With SCAN+rVV10, we obtain for sodium bismuth sulfide (NaBiS2) (space group R-3m, #166) a volume of the conventional unit cell (hexagonal axes) of 359.5 Å³ and a number of atoms in the cell of 12. Calculations on LaAuSe2 (space group Pc, #7) with HSE06 yield a volume of the conventional unit cell of 257.2 Å³ and a number of atoms in the cell of 8. Calculations on Nb2Pd (space group I4/mcm, #140) with r²SCAN yield a volume of the conventional unit cell of 209.3 Å³, a number of formula units Z of 4 and a volume per atom of 17.44 Å³. With r²SCAN, we obtain for AlB2-type CaGa2 a volume of the conventional unit cell of 68.46 Å³ and a number of atoms in the cell of 3. Calculations on titanium nitride (TiN) with PBEsol yield a volume of the conventional unit cell of 74.30 Å³ and a number of formula units Z of 4. With r²SCAN, we obtain for Y4BiAsO4 (space group Cmmm, #65) a volume of the conventional unit cell (Z = 2) of 384.1 Å³ and a volume per atom of 19.20 Å³. Calculations on LiMgZnMn3O8 (space group R3m, #160) with MACE-MPA-0 (machine-learned potential) yield a volume of the conventional unit cell (hexagonal axes, Z = 3) of 445.2 Å³. Calculations on Re2P (space group Pnma, #62) with vdW-DF3-opt2 yield a volume of the conventional unit cell of 164.8 Å³ and a number of atoms in the cell of 12. Calculations on Ag2IrI6 (space group R-3) with r2SCAN+D3(BJ) yield a volume of the conventional unit cell (hexagonal axes) of 865.2 Å³ and a number of formula units Z of 3. Calculations on YHSe2 (space group Pmn2_1, #31) with optB88-vdW yield a volume of the conventional unit cell of 194.4 Å³ and a number of atoms in the cell of 8. With PBE, we obtain for vacancy-ordered double perovskite rubidium hexachlorotellurate (space group Fm-3m, #225) a volume of the conventional unit cell (Z = 4) of 1165 Å³ and a volume per atom of 32.36 Å³. Calculations on Ag2Ni3Sn2 (space group R-3m, #166) with HSE06 yield a volume of the conventional unit cell (hexagonal axes, 21 atoms) of 331.1 Å³. With PBEsol, we obtain for AlCoMoNi (space group Pmmm, #47) a volume of the conventional unit cell (Z = 1) of 49.61 Å³. Calculations on FePtAl (space group P63/mmc) with PBEsol yield a volume of the conventional unit cell (6 atoms) of 81.74 Å³. Calculations on BaBi2O6 (space group P6_3/mcm, #193) with HSE06 yield a volume of the conventional unit cell of 311.8 Å³, a number of atoms in the cell of 18 and a volume per atom of 17.32 Å³. Calculations on AlRu (space group R-3m, #166) with PBE+rVV10L yield a volume of the conventional unit cell (hexagonal axes, 6 atoms) of 84.44 Å³. Calculations on Sc2SSe2 (space group R3m) with r2SCAN+D3(BJ) yield a volume of the conventional unit cell (hexagonal axes) of 347.0 Å³ and a number of formula units Z of 3. With PBEsol, we obtain for WCr2PtN (space group P4/mmm, #123) a volume of the conventional unit cell of 59.56 Å³ and a number of formula units Z of 1. Calculations on Hf5Ti3Ge4O24 (space group C2, #5) with PBE0 yield a volume of the conventional unit cell of 738.0 Å³, a number of atoms in the cell of 72 and a volume per atom of 10.25 Å³. With r²SCAN, we obtain for TiPd2In (space group Fm-3m, #225) a volume of the conventional unit cell (16 atoms) of 263.3 Å³. With PBEsol, we obtain for TiNb3Co8 (space group P3m1, #156) a volume of the conventional unit cell of 145.0 Å³ and a number of atoms in the cell of 12. Calculations on NiPd3Si8 (space group Pm-3m, #221) with PET-OMAD-S (machine-learned potential) yield a volume of the conventional unit cell (Z = 1) of 182.3 Å³. With PET-OMat-S (machine-learned potential), we obtain for Fe2Co3Cu3 (space group P-4m2, #115) a volume of the conventional unit cell of 91.27 Å³ and a number of formula units Z of 1. Calculations on In3Au4Sn (space group Im-3m, #229) with PBEsol yield a volume of the conventional unit cell (16 atoms) of 326.8 Å³ and a volume per atom of 20.42 Å³.